Simulation summary

At the r2SCAN+rVV10 level, Cs$_3$PdH$_3$ in No. 123 shows a density of 4.38 g/cm³, an energy above competing phases of 46 meV/atom and a cohesive energy of 2.24 eV/atom.